When monoclinic Ag1 As1 Cl6 Cs1 (C2) is calculated with LDA (remark: doubtful: it includes the strain energy of another functional's geometry), the formation energy per atom is -1.00 eV atom⁻¹.